Compound  Space group  Method  Result
Ag14ZnSn  Amm2  r²SCAN  partial DOS of Ag 4d states at EF per eV and Ag atom 0.042; partial DOS of Zn 3d states at EF per eV and Zn atom 0.007; partial DOS of Sn 5s states at EF per eV and Sn atom 0.11; partial DOS of Sn 5p states at EF per eV and Sn atom 0.52
MnAg3Au4  No. 139  r²SCAN  partial DOS of Mn 3d states at EF per eV and Mn atom 0.26; partial DOS of Ag 4d states at EF per eV and Ag atom 0.040; partial DOS of Au 5d states at EF per eV and Au atom 0.080
CsAmS2  No. 166  r2SCAN+rVV10  partial DOS of Am 6d states at EF per eV and Am atom 0.041; partial DOS of Am 5f states at EF per eV and Am atom 1.74; partial DOS of S 3p states at EF per eV and S atom 0.24
MnAu3Zn4  I4/mmm  r²SCAN  partial DOS of Mn 3d states at EF per eV and Mn atom 0.31; partial DOS of Au 5d states at EF per eV and Au atom 0.045; partial DOS of Zn 3d states at EF per eV and Zn atom 0.004
BaAuInAl2  No. 107  r²SCAN  partial DOS of Ba 5d states at EF per eV and Ba atom 0.48; partial DOS of Au 5d states at EF per eV and Au atom 0.072; partial DOS of In 5s states at EF per eV and In atom 0.028; partial DOS of In 5p states at EF per eV and In atom 0.35; partial DOS of Al 3p states at EF per eV and Al atom 0.34
MoPt12In3  No. 123  r²SCAN  partial DOS of Mo 4d states at EF per eV and Mo atom 0.91; partial DOS of Pt 5d states at EF per eV and Pt atom 0.59; partial DOS of In 5s states at EF per eV and In atom 0.058; partial DOS of In 5p states at EF per eV and In atom 0.070
LaNiAs  No. 187  r²SCAN  partial DOS of La 5d states at EF per eV and La atom 0.46; partial DOS of La 4f states at EF per eV and La atom 0.042; partial DOS of Ni 3d states at EF per eV and Ni atom 0.22; partial DOS of As 4s states at EF per eV and As atom 0.005; partial DOS of As 4p states at EF per eV and As atom 0.13
Sc2ZrIr2  No. 164  r²SCAN  partial DOS of Sc 3d states at EF per eV and Sc atom 0.45; partial DOS of Zr 4d states at EF per eV and Zr atom 0.69; partial DOS of Ir 5d states at EF per eV and Ir atom 0.14
LaNi5Cu7  No. 44  r²SCAN  partial DOS of La 5d states at EF per eV and La atom 0.33; partial DOS of La 4f states at EF per eV and La atom 0.058; partial DOS of Ni 3d states at EF per eV and Ni atom 0.91; partial DOS of Cu 3d states at EF per eV and Cu atom 0.12
Ca3RhC4  No. 12  r²SCAN  partial DOS of Ca 3d states at EF per eV and Ca atom 0.26; partial DOS of Rh 4d states at EF per eV and Rh atom 0.19; partial DOS of C 2p states at EF per eV and C atom 0.21
La4GeSe3  I4/mmm  r2SCAN+rVV10  partial DOS of La 5d states at EF per eV and La atom 0.55; partial DOS of La 4f states at EF per eV and La atom 0.11; partial DOS of Ge 4s states at EF per eV and Ge atom 0.003; partial DOS of Ge 4p states at EF per eV and Ge atom 0.20; partial DOS of Se 4p states at EF per eV and Se atom 0.047
TaPt2Se3  No. 11  r2SCAN+rVV10  partial DOS of Pt 5d states at EF per eV and Pt atom 0.33; partial DOS of Ta 5d states at EF per eV and Ta atom 0.40; partial DOS of Se 4p states at EF per eV and Se atom 0.28
Sc4AuC2Sb  No. 187  r²SCAN  partial DOS of Sc 3d states at EF per eV and Sc atom 0.46; partial DOS of Au 5d states at EF per eV and Au atom 0.045; partial DOS of C 2p states at EF per eV and C atom 0.060; partial DOS of Sb 5s states at EF per eV and Sb atom 0.012; partial DOS of Sb 5p states at EF per eV and Sb atom 0.31
Ba2InGa7  No. 115  r²SCAN  partial DOS of Ba 5d states at EF per eV and Ba atom 0.17; partial DOS of In 5s states at EF per eV and In atom 0.057; partial DOS of In 5p states at EF per eV and In atom 0.17; partial DOS of Ga 4s states at EF per eV and Ga atom 0.035; partial DOS of Ga 4p states at EF per eV and Ga atom 0.20
Zr2B  No. 160  r²SCAN  partial DOS of Zr 4d states at EF per eV and Zr atom 0.77; partial DOS of B 2p states at EF per eV and B atom 0.057
Ce5Hf2O12  C2/m  r2SCAN+U  partial DOS of Ce 5d states at EF per eV and Ce atom 0.019; partial DOS of Ce 4f states at EF per eV and Ce atom 3.07; partial DOS of Hf 5d states at EF per eV and Hf atom 0.008; partial DOS of O 2p states at EF per eV and O atom 0.031
SrCaCuAl  No. 160  r2SCAN+rVV10  partial DOS of Sr 4d states at EF per eV and Sr atom 0.70; partial DOS of Ca 3d states at EF per eV and Ca atom 0.44; partial DOS of Cu 3d states at EF per eV and Cu atom 0.11; partial DOS of Al 3p states at EF per eV and Al atom 1.08
Sr2Ag2BiSb  P-6m2  r2SCAN+rVV10  partial DOS of Sr 4d states at EF per eV and Sr atom 0.004; partial DOS of Ag 4d states at EF per eV and Ag atom 0.001; partial DOS of Bi 6s states at EF per eV and Bi atom 0.001; partial DOS of Bi 6p states at EF per eV and Bi atom 0.010; partial DOS of Sb 5s states at EF per eV and Sb atom 0.00; partial DOS of Sb 5p states at EF per eV and Sb atom 0.006
CaRh2Al  P4/mmm  r²SCAN  partial DOS of Ca 3d states at EF per eV and Ca atom 0.19; partial DOS of Rh 4d states at EF per eV and Rh atom 0.38; partial DOS of Al 3p states at EF per eV and Al atom 0.27
BaAlGeF  P4/nmm  r²SCAN  partial DOS of Ba 5d states at EF per eV and Ba atom 0.043; partial DOS of Al 3p states at EF per eV and Al atom 0.031; partial DOS of Ge 4s states at EF per eV and Ge atom 0.002; partial DOS of Ge 4p states at EF per eV and Ge atom 0.28; partial DOS of F 2p states at EF per eV and F atom 0.003
Cu2Zn8Ga  C2/m  r²SCAN  partial DOS of Cu 3d states at EF per eV and Cu atom 0.043; partial DOS of Zn 3d states at EF per eV and Zn atom 0.005; partial DOS of Ga 4s states at EF per eV and Ga atom 0.044; partial DOS of Ga 4p states at EF per eV and Ga atom 0.28
Ti6Pd5Pt  Cmmm  r²SCAN  partial DOS of Ti 3d states at EF per eV and Ti atom 1.11; partial DOS of Pd 4d states at EF per eV and Pd atom 0.25; partial DOS of Pt 5d states at EF per eV and Pt atom 0.29
MnPd6Al5  No. 65  r²SCAN  partial DOS of Mn 3d states at EF per eV and Mn atom 0.25; partial DOS of Pd 4d states at EF per eV and Pd atom 0.20; partial DOS of Al 3p states at EF per eV and Al atom 0.31
Zr3GaP  No. 63  r²SCAN  partial DOS of Zr 4d states at EF per eV and Zr atom 0.70; partial DOS of Ga 4s states at EF per eV and Ga atom 0.011; partial DOS of Ga 4p states at EF per eV and Ga atom 0.25; partial DOS of P 3p states at EF per eV and P atom 0.039